DFT results

| Formula | Space group | Functional | Remark | Result |
|---|---|---|---|---|
| Fe<sub>11</sub>Si | Cmmm | DFT-r2SCAN | doubtful | volume of the conventional unit cell (Z = 2) 277.4 Å³; volume per atom 11.56 Å³ |
| Cd<sub>5</sub>HgS<sub>6</sub> | P3m1 | DFT-PBEsol | - | unit-cell volume (12 atoms) 297.8 Å³ |
| Ti<sub>2</sub>WO<sub>6</sub> | P4<sub>2</sub>/mnm | r2SCAN+U | - | volume of the unit cell (Z = 2) 195.1 Å³; volume per atom 10.84 Å³ |
| YAgCuPb | F-43m | DFT (LDA) | - | unit cell volume 309.3 Å³; number of formula units Z 4; volume per atom 19.33 Å³ |
| ZrGeO<sub>4</sub> | P-4m2 | DFT-PBEsol | - | unit cell volume (6 atoms) 63.28 Å³ |
| Zr2V3Cu | R-3m | DFT-PBEsol | - | conventional cell volume (hexagonal axes) 283.4 Å³; number of atoms in the cell 18; volume per atom 15.74 Å³ |
| GeSi2C2Sn | Imm2 | PET-OMat-S (machine-learned potential) | - | unit cell volume 184.9 Å³; number of atoms in the cell 12 |
| Sr2CoRuO6 | P4/mbm | DFT-r2SCAN | - | unit cell volume (20 atoms) 235.6 Å³ |
| vacancy-ordered double perovskite Cs<sub>2</sub>HfI<sub>6</sub> | - | DFT (LDA) | - | conventional cell volume (36 atoms) 1407 Å³ |
| Sn<sub>5</sub>Ge<sub>4</sub>Si<sub>3</sub> | Cm | DFT-PBEsol | - | unit cell volume (24 atoms) 639.6 Å³ |
| LaMoN<sub>3</sub> | P2<sub>1</sub>/m | DFT-r2SCAN | - | volume of the conventional unit cell (Z = 2) 168.7 Å³ |
| ordered In<sub>0.5</sub>Ga<sub>0.5</sub>Se | Cm | PBE+D3(BJ) | - | conventional cell volume 427.0 Å³; number of atoms in the cell 16 |